compound	symmetry	system	theory	remark	result
CdCoFe	P3m1	-	GGA-PBEsol	-	net spin moment 1.28 μB/atom
AgRhSn4	I4/mcm	-	r²SCAN	-	mean Bader atomic volume of rhodium 19.2 Å3; mean Bader atomic volume of silver 19.2 Å3; mean Bader atomic volume of tin 23.0 Å3
Cu2HfZr	P4/mmm	-	r²SCAN	metallic, and in good metals electrons carry most of the heat	Pugh's ductility index (B/G) 2.90; P-wave velocity VP 4.42 km/s; sound velocity vT (shear mode) 2.15 km/s; mean acoustic wave velocity 2.42 km/s; Debye temperature 279 K; κL,min 0.73 W/(m K)
Bi3CeS8Tl3	R-3m	-	r²SCAN + SOC	-	valence-band spin splitting Δv 0.00 meV; valence-band spin-splitting coefficient α 0.00 eV Å; conduction-band spin splitting 0.00 meV; conduction-band spin-splitting coefficient α 0.00 eV Å
BaCuLaS3	Pnma	-	r²SCAN	-	atomic volume 23.8 Å³ per atom
As3TeY4	Pmmm	Se incorporated on the Te sublattice, sublattice concentration 1/4	LDA	doubtful: it includes the strain energy of another functional's geometry	substitutional energy -1.14 eV
Al2CLaMn2	P4/mmm	neutral Mn vacancy, pure-element reservoirs, 24-atom supercell	GGA-PBEsol	doubtful: the cell isn't fully relaxed	formation energy E_f 2.27 eV
LuNaO3Pd	C2/m	-	r²SCAN	-	energy above the convex hull 110 meV per atom; energy of cohesion 5.15 eV atom⁻¹; theoretical density 7.63 g/cm³
P2S6Zn	C2/c	Co incorporated on the Zn sublattice, defect formation energy minimized over growth conditions	r²SCAN with HSE06 band edges	further charges may be stable	ΔEf(q = +1) with the Fermi energy at the VBM -0.20 eV; ΔEf(q = 0) with the Fermi energy at the VBM 0.26 eV; ΔEf(q = -1) with the Fermi energy at the VBM 2.41 eV; ΔEf(q = -2) with the Fermi energy at the VBM 4.78 eV; ΔEf(q = -3) with the Fermi energy at the VBM 7.04 eV
Fe3Sb(PO4)6	R3	-	r²SCAN+U	-	mean Bader atomic volume of iron 7.3 Å3; mean Bader atomic volume of antimony 8.3 Å3; mean Bader atomic volume of phosphorus 2.8 Å3; mean Bader atomic volume of oxygen 16.1 Å3
K3Sr2IrO6	C2/m	-	r²SCAN	-	main component Vzz of the EFG tensor at Sr 9.69 ×10²¹ V/m²; Sr quadrupolar asymmetry parameter ηQ 0.07; abs(CQ) for Sr 71.5 MHz; Sr NQR frequency ν_NQR (highest line) 11.9 MHz
SbTeTh2	R-3m	-	r²SCAN	-	theoretical density 9.25 g/cm³; ΔE vs. competing phases 26 meV per atom; energy of cohesion 5.32 eV atom⁻¹; electronic density of states at the Fermi level N(EF) 0.78 per eV per atom
MoO6W	Amm2	-	r²SCAN	-	percent a-axis strain at 1% volumetric strain 0.12; axial strain εb (%) at a volume strain of 1% 0.42; Δc/c (%) per 1% ΔV/V 0.46
EuPS3	P21/c	-	r²SCAN	-	energy above the convex hull 0.0 meV per atom; energy of cohesion 4.18 eV atom⁻¹; theoretical density 3.97 g/cm³
Ag2ZnPdF6	P21/c	-	r²SCAN	-	C44 19.8 GPa; C55 32.3 GPa; C66 16.7 GPa; C15 29.9 GPa; C25 16.0 GPa; C35 7.6 GPa
silicon oxide phosphate (Si5O(PO4)6)	R-3	at a temperature of 600 K	r²SCAN	-	κ_lat (a axis) 4.8 W/(m K); κL along b 4.8 W/(m K); lattice thermal conductivity along the c axis 4.2 W/(m K)
CuSiO3	Pmma	Se substituting for O (2-fold site), 1 in 18	optB88-vdW	not the ground state	net spin magnetic moment per cell 6 Bohr magnetons; highest spin magnetic moment among all atomic sites 0.639 Bohr magnetons
hafnium zirconate (HfZrO4)	Pc	defect pair of F incorporated on the O sublattice and Y incorporated on the Hf sublattice, ordered arrangement of the alloy atoms	PBE0	-	binding energy (F_O⁺¹ + Y_Hf⁰ ⇌ (F_O-Y_Hf)⁺¹, energy cost of separating the pair) 0.21 eV; binding energy (F_O⁺¹ + Y_Hf⁻¹ ⇌ (F_O-Y_Hf)⁰, energy cost of separating the pair) 0.39 eV; binding energy (F_O⁻¹ + Y_Hf⁻¹ ⇌ (F_O-Y_Hf)⁻², energy cost of separating the pair) 0.27 eV
Sr2CN2F2	P-3m1	(10-11) surface, 9.6 Å film	HSE	-	calculated bandgap energy 4.41 eV
Sm5Ir2Tl	I4/mcm	(105) surface	r²SCAN	-	surface energy 0.97 J m⁻²
LiSe2Zr	P-3m1	uniaxially strained by -0.75% along [0001]	r²SCAN	without LO-TO splitting	maximum zone-center phonon frequency (no LO-TO splitting) 329 cm^-1
CuPd2Y2	Immm	-	r²SCAN	-	imaginary part of the interband dielectric function at 0.5 eV 68; imaginary part of the interband dielectric function at 0.75 eV 63; imaginary part of the interband dielectric function at 1 eV 34; imaginary part of the interband dielectric function at 1.25 eV 20; imaginary part of the interband dielectric function at 1.5 eV 17; imaginary part of the interband dielectric function at 2 eV 14
SrRhZn2Ga	P4/mmm	-	r²SCAN	-	volume-specific absorption cross-section σ_abs/V of a small sphere in H₂O (400–700 nm) 12 μm²/μm³; volume-specific absorption cross-section σ_abs/V of a small sphere in H₂O (700–1350 nm) 5.4 μm²/μm³
HfAuCu4	F-43m	-1% biaxial strain in the (001) plane	PET-OMat-S (machine-learned potential)	-	minimum optical phonon frequency ω_min at the Γ point (imaginary modes negative) 98.35 cm^-1
CaF2-type platinum dialuminide(311) slab	-	film 14.2 angstroms in thickness	BEEF-vdW	doubtful: it includes the strain energy of another functional's geometry	surface energy 1.69 J m⁻²
Ag23F8NaS8	P1	-	r²SCAN	-	net spin moment 0.00 μB/atom
Cu2In2SiS6	Cc	neutral In-on-Si antisite, 44-atom cell, from the pure elements	LDA	doubtful: it includes the strain energy of another functional's geometry	formation energy E_f 1.90 eV
Ag2BeSe4Sn	I-42m	-	r²SCAN + SOC	The undoped crystal's own electrons and holes change the coefficient by 10 μV/K or more up to 10¹⁸ per cm³ at 300 K, up to 10¹⁹ at 600 K and up to 10²⁰ at 900 K, and the second set's often at heavier doping and lower temperature too. Those values, of which some even have their sign reversed, hang on the gap, and on giving electrons and holes the same relaxation time. r2SCAN usually makes a gap too narrow. HSE06 gives these bands a gap of 0.64 eV	conductivity-to-relaxation-time ratio (undoped, a direction, 300 K) 0.087 ×10¹⁸ per Ω m s; conductivity-to-relaxation-time ratio (undoped, a direction, 600 K) 0.97 ×10¹⁸ per Ω m s; conductivity-to-relaxation-time ratio (undoped, a direction, 900 K) 2.9 ×10¹⁸ per Ω m s; c-axis electrical conductivity per relaxation time σ/τ of the undoped material at 300 K 0.030 ×10¹⁸ per Ω m s; c-axis electrical conductivity per relaxation time σ/τ of the undoped material at 600 K 0.37 ×10¹⁸ per Ω m s; c-axis electrical conductivity per relaxation time σ/τ of the undoped material at 900 K 1.1 ×10¹⁸ per Ω m s
NbIrGa5	P4/mmm	at 5 GPa	r²SCAN	-	electronic DOS in a window of about ±0.2 eV centered on the Fermi energy 0.432 states/eV per atom
BaAg2SiTe3Se	P1	-	r²SCAN + SOC	The undoped crystal's own electrons and holes change the coefficient by 10 μV/K or more up to 10¹⁹ per cm³ at 600 K and up to 10¹⁹ at 900 K, and the second set's often at heavier doping and lower temperature too. Those values hang on the gap, and on giving electrons and holes the same relaxation time. r2SCAN usually makes a gap too narrow. HSE06 gives these bands a gap of 0.55 eV	intrinsic conductivity normalised by the relaxation time τ at 300 K 0.014 ×10¹⁸ per Ω m s; intrinsic conductivity normalised by the relaxation time τ at 600 K 0.30 ×10¹⁸ per Ω m s; intrinsic conductivity normalised by the relaxation time τ at 900 K 1.1 ×10¹⁸ per Ω m s
F6MgNi	R-3	hole-type charge carriers	r²SCAN+U + SOC	The holes are so heavy that they may hop rather than move in bands, which the calculation assumes	peak thermoelectric power factor per relaxation time at 300 K 23 ×10¹⁰ W/(m K² s); peak thermoelectric power factor per relaxation time at 600 K 24 ×10¹⁰ W/(m K² s); peak thermoelectric power factor per relaxation time at 900 K 23 ×10¹⁰ W/(m K² s)
rutile germanium oxide	P42/mnm	defect pair of As incorporated on the Ge sublattice and a Ge vacancy	PBE0	As_Ge–v_Ge(+1) can rearrange into a lower defect; the host may rearrange around As_Ge–v_Ge(+1); the host may rearrange around As_Ge–v_Ge(0); As_Ge–v_Ge can rearrange into a lower defect	charge-state transition level (+1/0) referenced to the VBM 1.49 eV